First-principles data

Calculations on ordered AgGaTe₀.₅Se₁.₅ [C2, #5] with r2SCAN meta-GGA (remark: signs depend on the cell's orientation) yield a d23 coefficient for second-harmonic generation of 60.1 pm/V, a d14 coefficient for second-harmonic generation of 45.5 pm/V, a d16 coefficient for second-harmonic generation of -33.4 pm/V and a d22 coefficient for second-harmonic generation of 19.2 pm/V.